Simulation summary

Q: What does PBEsol+DMFT give for Zr₃TiN₂ (Amm2)?
A: The electronic specific heat coefficient is 8.208 mJ/(mol K²).

Q: What does r2SCAN give for NbFe₂B₄ (Immm)?
A: The energy above the hull (EAH) is 33 meV atom⁻¹, the E_coh is 6.24 eV/atom, the density of states at the Fermi level is 0.32 per eV per atom, the γ_bare is 5.32 mJ/(mol K²) and the crystallographic density D_x is 6.77 g cm⁻³.